r2SCAN+U gives NiSb2O6 (P42/mnm) a d(log moment)/d(log volume) of -0.02 and a bulk modulus (K) of 199 GPa.
r2SCAN+rVV10 with HSE06 band edges predicts that hexagonal SrPd5(10-10) deposited on trigonal CaMg2As2(10-11) (remark: this method failed a lab check: a barrier's change between two metals on one substrate) has an n-type SBH of 0.998 eV and a p-type SBH of 0.844 eV.